Computed values

r2SCAN run on PbCu3TeO7 in #62 finished: energy above the hull (EAH) = 16 meV/atom, cohesive energy Ec = 4.02 eV per atom, crystallographic density Dx = 7.19 g cm⁻³, SOC-corrected formation energy = -0.934 eV per atom
HSE06 run on C28H26N4S4 in P-1 finished: computed energy gap = 1.20 eV
r2SCAN run on Nb2ON2F in #139 finished: smallest eigenvalue of the plasma frequency tensor = 2.97 eV, principal plasma energy ratio ħω_p,mid/ħω_p,max = 1, solar absorptance of a flat surface = 56 %, luminous transmittance in daylight (10 nm film) = 73 %, plasmonic quality factor −ε1/ε2 at 633 nm = 0.00, reflectance at 633 nm = 10 %
HSE06+SOC run on LiN3 in #12, conduction-band electrons finished: highest power factor normalised by the relaxation time at 300 K with a Seebeck coefficient of magnitude no less than 100 microvolts per K = 12 ×10¹⁰ W/(m K² s)
r2SCAN with HSE06 band edges run on X2 phase Y2SiO5, F atom occupying an O lattice site (FO), 8f (0.09, 0.5, 0.14), growth conditions giving the lowest defect formation energy finished: formation energy ΔEf with the Fermi level at the center of the bandgap = 0.17 eV
BEEF-vdW run on Pd5PbSb in #123 finished: volume per atom = 18.8 Å³/atom
r2SCAN with HSE06 band edges run on B2O3-II, C atom occupying an O lattice site (CO), 8b site (0.21, 0.13, 0.35), under growth conditions most favorable to the defect (remark: further charges may be stable) finished: formation energy E_f of the defect with charge 0 for a Fermi level at the top of the valence band = 3.56 eV, formation energy E_f of the defect with charge -1 for a Fermi level at the top of the valence band = 7.20 eV, formation energy E_f of the defect with charge -2 for a Fermi level at the top of the valence band = 13.99 eV
r2SCAN run on Sr2Pt in P-62m finished: ε2 at 0.5 eV excluding the intraband (Drude) term = 51, ε2 at 0.75 eV excluding the intraband (Drude) term = 38, ε2 at 1 eV excluding the intraband (Drude) term = 34, ε2 at 1.25 eV excluding the intraband (Drude) term = 32, ε2 at 1.5 eV excluding the intraband (Drude) term = 19, ε2 at 2 eV excluding the intraband (Drude) term = 10